DFT results

With r²SCAN + spin-orbit coupling, we obtain for hole transport in cubic double perovskite Sr2MgTeO6 (Fm-3m) a maximum PF/τ at room temperature of 31 ×10¹⁰ W/(m K² s), a maximum PF/τ at 600 K of 60 ×10¹⁰ W/(m K² s) and a maximum PF/τ at 900 K of 75 ×10¹⁰ W/(m K² s).
Calculations on hexagonal RbV3O6(SeO3)2 (P6_3) with DFT (r2SCAN) yield an absolute value of the nuclear quadrupole coupling constant of vanadium of 7.85 MHz and a highest NQR transition frequency for V of 1.61 MHz.
Calculations on alpha-TeO2 (P41212) with DFT (r2SCAN) yield an average atomic basin volume of tellurium from Bader analysis of 16.6 Å^3 and an average atomic basin volume of oxygen from Bader analysis of 14.3 Å^3.
Calculations on a Cu atom occupying a Zn lattice site in orthorhombic CdZn2S2Te (Imm2) (dopant: Cu, 25%) with DFT (r2SCAN) (remark: doubtful) yield a total magnetization of the cell of 0.166 Bohr magnetons and a largest atomic spin magnetic moment of 0.037 Bohr magnetons.
Calculations on hole transport in monoclinic Be2Ge2AsP3 (C2) with r²SCAN + spin-orbit coupling (remark: The undoped crystal's own electrons and holes change the coefficient by 10 μV/K or more up to 10¹⁸ per cm³ at 900 K, and the second set's often at heavier doping and lower temperature too. Those values hang on the gap, and on giving electrons and holes the same relaxation time. r2SCAN usually makes a gap too narrow. HSE06 gives these bands a gap of 1.44 eV) yield a largest ratio of power factor to scattering time at room temperature with a thermopower of at least 100 μV/K in magnitude of 10 ×10¹⁰ W/(m K² s).
With DFT (r2SCAN), we obtain for monoclinic Na2ZrSe3 (C2/m) a ν of the strongest IR band of 142 cm⁻¹, an integrated intensity of the strongest infrared absorption band of 592 km/mol, a total intensity of the IR-active modes of 2185 km/mol and a largest ω_LO among the polar modes of 260 cm⁻¹.
With DFT (PBEsol), we obtain for monoclinic LaYbH2O4 (Pm) (-0.8% biaxial strain parallel to (100)) (remark: 4f levels left out) a median of the energy distribution of optical transitions of 9.507 eV, an E_strained − E_unstrained of 0.955 meV per atom and a mean in-plane normal stress in the tension-positive convention of -1.477 GPa.
With hybrid DFT (HSE06), we obtain for orthorhombic Hf2ZrGa3 (Cmmm) a V/N of 18.4 Å^3/atom.